Simulation summary

UTcC2 (space group Pnma) | r2SCAN | unit-cell volume: 194.2 Å³ | number of formula units Z: 4
ScZr2ZnN (space group P4/mmm) | SG4 | unit-cell volume: 84.06 Å³ | number of formula units Z: 1